NaCuMnSe2 (space group P3m1) was studied in r2SCAN meta-GGA, where its unit-cell volume equals 104.8 Å³ and its number of atoms in the cell equals 5. Within r2SCAN meta-GGA, Ca2PtSi2 (space group #12) is found to have a unit-cell volume (20 atoms) of 413.4 Å³ and a volume per atom of 20.67 Å³. Within r2SCAN+rVV10, Li3EuBe2Ge2 (space group #166) is found to have a unit-cell volume (hexagonal axes) of 392.2 Å³ and a number of atoms in the cell of 24. AgAlSnS4 (space group #82) was studied in r2SCAN meta-GGA, where its unit-cell volume (14 atoms) equals 338.5 Å³. GaAl2Sb3 (space group #156) was studied in HSE06 hybrid DFT, where its unit-cell volume (Z = 2) equals 350.5 Å³ and its volume per atom equals 29.21 Å³. Within MACE-MPA-0 (machine-learned potential), WAl2 (space group Cmcm) is found to have a unit-cell volume of 174.6 Å³ and a number of formula units Z of 4. Within SevenNet-0 (machine-learned potential), Sc2C (space group #164) is found to have a unit-cell volume of 53.94 Å³ and a number of atoms in the cell of 3. Within r2SCAN+SOC, Ta4Cu3 (space group #191) is found to have a unit-cell volume (Z = 1) of 105.9 Å³. PbTe (space group #194) was studied in PET-OMAD-S (machine-learned potential), where its unit-cell volume (4 atoms) equals 135.9 Å³. Within r2SCAN meta-GGA, BaCu2Ga (space group #12) is found to have a unit-cell volume of 179.6 Å³ and a number of formula units Z of 2. In2AlP2Sb (space group #107) was studied in DFT (PBE), where its unit-cell volume (Z = 2) equals 284.3 Å³. Ni3Al2Se6 (space group #164) was studied in r2SCAN+rVV10, where its unit-cell volume (11 atoms) equals 220.4 Å³. Within r2SCAN meta-GGA, MnV2N3 (space group #63) is found to have a unit-cell volume (Z = 4) of 209.5 Å³. Be2Zr (space group P6/mmm) was studied in HISS, where its unit-cell volume (Z = 1) equals 40.59 Å³ and its volume per atom equals 13.53 Å³. Within PET-OMat-S (machine-learned potential), MgAg2SiS4 (space group #82) is found to have a unit-cell volume of 353.3 Å³ and a number of formula units Z of 2. Within r2SCAN meta-GGA, TaBe (space group #63) is found to have a unit-cell volume of 104.3 Å³, a number of atoms in the cell of 8 and a volume per atom of 13.04 Å³.